{"compound": "Os3Be/a-Al2O3 interface", "method": "r2SCAN", "remark": "a learned potential made the glass; this method failed a lab check: effective work function on HfO₂", "effective gate work function φm,eff [eV]": 4.269}
{"compound": "vanadyl difluoride", "space_group": "#14", "method": "r²SCAN+U", "net magnetic moment μ [μB/atom]": 0.00}
{"compound": "CoCrO4", "space_group": "Cmcm", "system": "neutral Co vacancy, Co-rich", "method": "r²SCAN+U", "change in total magnetization [Bohr magnetons]": 5}
{"compound": "AuNi3Sr2Sb4", "space_group": "#115", "method": "r2SCAN", "imaginary dielectric function ε2 (interband only) at 3 eV": 9.7, "imaginary dielectric function ε2 (interband only) at 5 eV": 7.4}
{"compound": "PbPdCl6", "space_group": "#166", "method": "LDA", "remark": "doubtful", "directionally averaged hole effective mass (harmonic mean) [mₑ]": 2.528}
{"compound": "In2S", "space_group": "P31m", "system": "electrons", "method": "HSE06 + spin-orbit coupling", "Seebeck coefficient α for a doping density of 1e+18/cm³ at 900 K [uV/K]": 56, "Seebeck coefficient α for a doping density of 1e+19/cm³ at 900 K [uV/K]": 54, "Seebeck coefficient α for a doping density of 1e+20/cm³ at 900 K [uV/K]": 36, "Seebeck coefficient α for a doping density of 1e+21/cm³ at 900 K [uV/K]": -87}
{"compound": "NiEu2RaO5", "space_group": "#71", "method": "r²SCAN+U", "remark": "One compound that might be among its lowest competing phases, Ra3Eu4O9 (structure by analogy, space group R3, with 16 atoms in its primitive cell), went uncalculated, so the energy above the hull may be too low", "E above hull [meV per atom]": 0.0}
{"compound": "SrIrSi3", "space_group": "I4mm", "method": "r2SCAN", "average Bader volume of Sr [Å^3]": 16.7, "average Bader volume of Ir [Å^3]": 26.0, "average Bader volume of Si [Å^3]": 16.2}
{"compound": "In7Pt2Sc", "space_group": "#139", "method": "r2SCAN", "spectral width of the indefinite-permittivity range [eV]": 0.00, "mean imaginary part of the interband dielectric function from 800 to 2500 nm": 36}
{"compound": "MgSiN2(100) (β-NaFeO2 structure)–Pt(001) interface", "method": "r²SCAN+rVV10 with HSE06 band edges", "Schottky barrier height for electrons [eV]": 3.75}
{"compound": "Ti3Sn7O20", "space_group": "Cmmm", "system": "Ho on Sn's site, site 2c at 0.5 0 0.5, in the growth that favours it most", "method": "r²SCAN with HSE06 band edges", "remark": "further charges may be stable", "formation energy at the VBM for charge state -1 [eV]": 2.82}
{"compound": "CsCoRhSe3", "space_group": "P21/m", "method": "r²SCAN+rVV10 shifted to the HSE06 gap", "theoretical onset energy in excess of the band gap Eg [eV]": 0.19, "photon energy at which the direct absorption coefficient reaches 10 μm⁻¹ [eV]": 2.03, "direct absorption coefficient at 589 nm [per μm]": 9.5, "ideal solar cell efficiency η (thickness L = 0.5 μm, direct absorption) [%]": 20.8}